| Crystal | Symmetry | Method | Crystallographic density D_x [g/cm³] | Formation energy ΔE_cp relative to the most competing phases [meV/atom] | Cohesive energy per atom [eV/atom] |
|---|---|---|---|---|---|
| KPS3 | Immm | r2SCAN | 2.08 | -44 | 3.41 |